Formula  Space group  Functional  Remark  Result
BeCd₃Te₄  No. 121  r2SCAN  -  cell volume 505.1 Å³; number of formula units Z 2; volume per atom 31.57 Å³
In₃PAs₂  No. 156  PBE  -  conventional cell volume 174.0 Å³; number of atoms in the cell 6
Co₂NbSi₂  No. 69  PBEsol  doubtful: it relaxed to a cell whose proportions differ from the given one's by over 8%  unit cell volume 249.6 Å³; number of atoms in the cell 20
Mg5ZnSe6  Cmmm  PBE  -  volume of the unit cell (Z = 2) 497.6 Å³
Ag2TeI6  P-31m  r2SCAN  -  cell volume (Z = 1) 326.1 Å³
CuAu-ordered Ga2PAs  P-4m2  r2SCAN+D3(BJ)  -  conventional cell volume 84.82 Å³; number of formula units Z 1
BaLaCuS₃  No. 63  r2SCAN  -  volume of the conventional unit cell (24 atoms) 606.2 Å³; volume per atom 25.26 Å³
Sc₄As₃S  No. 65  PBEsol  -  unit-cell volume 306.2 Å³; number of formula units Z 2
Ga2Hf5N6  P-3m1  r2SCAN  -  cell volume V 169.4 Å³; number of atoms in the cell 13
La₁₀Ga₅Cl₄  No. 140  r2SCAN+rVV10  -  conventional cell volume 2059 Å³; number of formula units Z 4
Sc₃AsS₃  No. 221  r2SCAN  -  cell volume V (7 atoms) 145.0 Å³; volume per atom 20.72 Å³
ZnGa₂SnO₆  No. 187  rev-vdW-DF2  -  cell volume V 117.9 Å³; number of formula units Z 1